Compound & Symmetry & Method & Result \\
\hline
monoclinic In$_{6}$As$_{5}$Sb & Cm, #8 & PET-OMAD-S (machine-learned potential) & unit cell volume (Z = 2) 702.2 Å³; volume per atom 29.26 Å³ \\
tetragonal CaLa$_{2}$Bi$_{2}$ & P4/mbm, #127 & r2SCAN & unit cell volume 343.2 Å³; number of atoms in the cell 10 \\